Simulation summary

[rev-vdW-DF2] Pd3Ag (space group Pm-3m, #221): cell volume V = 62.54 Å³, number of formula units Z = 1
[PET-MAD-S 1.6 (machine-learned potential)] Mg6SeTe5 (space group Cmmm): cell volume V (24 atoms) = 610.7 Å³
[MACE-MPA-0 (machine-learned potential)] TaNb3O8 (space group C2/m): cell volume V = 292.4 Å³, number of formula units Z = 2
[r2SCAN] Au5Ga2 (space group Pnma): cell volume V (Z = 4) = 515.5 Å³